DFT results

According to DFT (PBE), orthorhombic nickel monoboride (Cmcm, #63) has a unit cell volume (Z = 4) of 64.80 Å³.
At the HSE06 hybrid DFT level, tetragonal TaIn$_{5}$Cs$_{4}$Se$_{12}$ (I$\bar{4}$2m, #121) shows a unit cell volume of 1658 Å³ and a number of formula units Z of 2.